Computed values

Compound  Symmetry  Functional  Remark  Result
Sc3In5BAl3N12  P31m  PET-OMat-S (machine-learned potential)  -  volume of the conventional unit cell 317.5 Å³; number of atoms in the cell 24
CdMgO₄Zn₂  I-42m  r2SCAN  -  volume of the conventional unit cell (16 atoms) 204.3 Å³
Cs2GeCl5Br  I4mm  r2SCAN  -  volume of the conventional unit cell (18 atoms) 568.0 Å³; volume per atom 31.55 Å³
RbScTe₂  P6₃/mmc  PET-MAD-S 1.6 (machine-learned potential)  -  volume of the conventional unit cell 273.7 Å³; number of formula units Z 2
ReIr3  P63/mmc  MS1  -  volume of the conventional unit cell 111.3 Å³; number of formula units Z 2
Au₂Cd₂La  I4/mmm  HSE06  -  volume of the conventional unit cell (Z = 2) 236.8 Å³
CsNa₂RbS₂  P4mm  MS2  -  volume of the conventional unit cell 173.8 Å³; number of atoms in the cell 6; volume per atom 28.96 Å³
Ge₃LiSr₂  Pnnm  r2SCAN  -  volume of the conventional unit cell (24 atoms) 607.4 Å³
ilmenite-type LiNbO₃  R-3  PBE  -  volume of the conventional unit cell (hexagonal axes, Z = 6) 343.3 Å³
Cd₃Mg₃S₄Te₂  P3m1  r2SCAN+SOC  -  volume of the conventional unit cell 328.4 Å³; number of formula units Z 1; volume per atom 27.36 Å³
Co₃IrTaW  R3m  r2SCAN  -  volume of the conventional unit cell (hexagonal axes, 18 atoms) 234.3 Å³
RbInO2  R-3m  r2SCAN+rVV10  -  volume of the conventional unit cell (hexagonal axes, Z = 3) 183.6 Å³; volume per atom 15.30 Å³
(SF6)(F2)  C2/m  r2SCAN+rVV10  -  volume of the conventional unit cell 459.0 Å³; number of formula units Z 4
wolframite-type MnMoO4  P2/c  r2SCAN  -  volume of the conventional unit cell (Z = 2) 134.0 Å³
Al₂BaO₇Sb₂  R32  r2SCAN  -  volume of the conventional unit cell (hexagonal axes, 36 atoms) 620.2 Å³
SnTe  P6₃/mmc  rev-vdW-DF2  -  volume of the conventional unit cell (4 atoms) 161.5 Å³
CdMg₃S₆Zn₂  Pm  r2SCAN  -  volume of the conventional unit cell 264.0 Å³; number of atoms in the cell 12
Se₂TeZn₃  Imm2  OFR2  -  volume of the conventional unit cell 288.6 Å³; number of atoms in the cell 12; volume per atom 24.05 Å³
CoF₄Li  P2₁/c  PBE  not the ground state  volume of the conventional unit cell 134.5 Å³; number of atoms in the cell 12
C₇Si₆Zr  I-4m2  PBE  -  volume of the conventional unit cell (28 atoms) 316.0 Å³; volume per atom 11.28 Å³
Al₂Si₂Th  I4/mmm  r2SCAN  -  volume of the conventional unit cell 184.7 Å³; number of atoms in the cell 10
ordered InAs₀.₈Sb₀.₂  I-4  PBEsol+D3(BJ)  -  volume of the conventional unit cell 580.3 Å³; number of atoms in the cell 20
PdPt₆Rh  P4/mmm  r2SCAN  -  volume of the conventional unit cell (Z = 1) 120.9 Å³
MoN₃TaW  R3  PET-MAD-S 1.6 (machine-learned potential)  -  volume of the conventional unit cell (hexagonal axes) 186.1 Å³; number of formula units Z 3
BiCdPRu  R3m  PBE  -  volume of the conventional unit cell (hexagonal axes, 12 atoms) 265.6 Å³
Si₅Sn  P3m1  PET-OMat-S (machine-learned potential)  -  volume of the conventional unit cell (Z = 1) 136.1 Å³
Ga₂In₃Lu₃Ni  P-62m  PET-OMat-S (machine-learned potential)  -  volume of the conventional unit cell 188.2 Å³; number of formula units Z 1
B2 YZn  Pm-3m  PBEsol  -  volume of the conventional unit cell 43.51 Å³; number of formula units Z 1; volume per atom 21.75 Å³
ordered Hf₀.₅Ti₀.₅O₂  C2/m  MACE-MPA-0 (machine-learned potential)  -  volume of the conventional unit cell 325.2 Å³; number of atoms in the cell 24
CdMg₂Se₂Te  Cmc2₁  PET-OMAD-S (machine-learned potential)  -  volume of the conventional unit cell 692.2 Å³; number of atoms in the cell 24
AlAs₂Na₃  Ibam  r2SCANh  -  volume of the conventional unit cell 577.4 Å³; number of formula units Z 4; volume per atom 24.06 Å³
MgOSc₂  R3m  PBEsol  -  volume of the conventional unit cell (hexagonal axes, 12 atoms) 203.9 Å³